First-principles data

HSE06 predicts that tetragonal Re2AgNaO8 in I-4 has a calculated direct gap Eg^dir of 3.91 eV.

In the lab, PbBa2O4 (I4/mmm) shows a density of 7.34 g/cm³ (tetragonal). PBE gives Ruddlesden-Popper PbBa2O4 a mass per unit volume of 7.08 g/cm^3, an energy above the lowest-energy combination of other phases of -23 meV/atom and a cohesion energy of 4.72 eV atom⁻¹.

In experiments on AlTi3C (Pm-3m), a = 4.16 Å (perovskite). PBEsol gives P-AlTi3C an a of 4.141 Å, a mass per unit volume of 4.269 g/cm^3 and an average nearest-neighbour interatomic distance of 2.242 Å.

r2SCAN predicts that monoclinic LaH2S2I in P2_1/m has a V/N of 22 Å³ per atom.

r2SCAN gives a neutral missing N atom (v_N) (next to 3 Ga and 1 In) in trigonal GaIn3N3As in P3m1 (relative to the pure elements, supercell of 32 atoms) a formation enthalpy of 1.8 eV.

r2SCAN+rVV10 gives RbK2PtGe4 in Pmmn (wavelength: 633, thickness: 10) a CIELAB red–green component of 1, a colour coordinate b* of 0.00, a C* (CIE L*C*h) of 1, an integrated solar absorptance A_sol of an optically flat surface of 62 %, a T_vis (daylight, 10 nm thick film) of 56 % and a spectral width of the hyperbolic region of 0.70 eV.

r2SCAN predicts that Ca4Ni2RuC5 in C2/m has a mass per unit volume of 3.78 g/cm^3, an energy above the lowest-energy combination of other phases of 40 meV/atom, a cohesion energy of 5.37 eV atom⁻¹ and a density of states at the Fermi level of 0.39 per eV per atom.

an independent-particle absorption spectrum (r2SCAN+rVV10, shifted to HSE06's gap) predicts that Ag4I3Br in Pm-3m (gap: HSE06, wavelength: 589, thickness: 500) has a calculated optical absorption edge minus bandgap of 2.33 eV, a polarization anisotropy of the absorption onset of 0.00 eV, an α at λ = 589 nm of 0.00 per μm, a theoretical maximum solar cell efficiency for a film 500 nm thick of 0.4 %, an index of refraction at 589 nm of 2.60 and an optical anisotropy Δn (589 nm) of 0.000.